Calculated properties

Within PBEsol+DMFT, Ga3AlCo6Sr2 (P-6m2, No. 187) is found to have a Sommerfeld constant of 144.0 mJ/(mol K²).

Y2Ni2Pd (Immm) was studied in r2SCAN, where its energy above the convex hull equals 68 meV/atom, its atomization energy per atom equals 4.85 eV atom⁻¹, its N(EF) equals 0.81 per eV per atom, its unenhanced Sommerfeld coefficient γ equals 9.55 mJ/(mol K²) and its ρ_calc equals 7.26 g/cc.

Within r2SCAN, quasi-harmonic to first order, at constant pressure, with the electrons' part, if any, VMgO3 (Cmcm, No. 63) is found to have a r2SCAN-calculated heat capacity Cp at 300 K of 90.0 J/(mol K).

V3TiZr2O2 (Imm2, No. 44) was studied in PBEsol+DMFT, where its Sommerfeld constant equals 24.064 mJ/(mol K²).

Within r2SCAN, Rh3Ta2Ti (Cmmm, No. 65) is found to have an energy above the convex hull of 44 meV/atom, an atomization energy per atom of 6.74 eV atom⁻¹, a N(EF) of 0.79 per eV per atom, an unenhanced Sommerfeld coefficient γ of 11.10 mJ/(mol K²), a ρ_calc of 12.96 g/cc and an E_form (SOC) of -0.589 eV atom⁻¹.

SnIn14Sb (Amm2, No. 38) was studied in r2SCAN, where its atomization energy per atom equals 2.45 eV atom⁻¹, its N(EF) equals 0.43 per eV per atom, its unenhanced Sommerfeld coefficient γ equals 16.3 mJ/(mol K²), its ρ_calc equals 7.11 g/cc and its E_form (SOC) equals 0.012 eV atom⁻¹.

Within r2SCAN, IrNiLaAs2 (P4/nmm, No. 129) is found to have an energy above the convex hull of 10 meV/atom, an atomization energy per atom of 5.19 eV atom⁻¹, a N(EF) of 0.28 per eV per atom, an unenhanced Sommerfeld coefficient γ of 3.35 mJ/(mol K²), a ρ_calc of 10.2 g/cc and an E_form (SOC) of -0.896 eV atom⁻¹.

EuPt2 (Fd-3m) was studied in r2SCAN, where its energy above the convex hull equals 0.0 meV/atom, its atomization energy per atom equals 5.57 eV atom⁻¹, its N(EF) equals 1.00 per eV per atom, its unenhanced Sommerfeld coefficient γ equals 7.08 mJ/(mol K²), its ρ_calc equals 15.51 g/cc and its E_form (SOC) equals -1.042 eV atom⁻¹.

ScRh6Si4 (P-6m2) was studied in r2SCAN, where its energy above the convex hull equals 0.0 meV/atom, its atomization energy per atom equals 6.03 eV atom⁻¹, its N(EF) equals 0.33 per eV per atom, its unenhanced Sommerfeld coefficient γ equals 8.6 mJ/(mol K²) and its ρ_calc equals 8.31 g/cc.

Within r2SCAN, iron-aluminum-hafnium-boron glass (69 at.% Fe, 8 at.% Al, 5 at.% Hf and 18 at.% B) (remark: a learned potential made the glass) is found to have a vibrational entropy S_vib at 300 K of 3.02 k_B per atom and a zero-point vibrational energy of 48.7 meV/atom.

Within r2SCAN, quasi-harmonic to first order, at constant pressure, with the electrons' part, if any, CdY2N (Cmcm, No. 63) is found to have a r2SCAN-calculated heat capacity Cp at 300 K of 94.0 J/(mol K).

Within PBEsol+DMFT, the (110) surface of IrCoGa2 (P4/mmm) (4.2 Å film) is found to have a Sommerfeld constant of 47.20 mJ/(mol K²).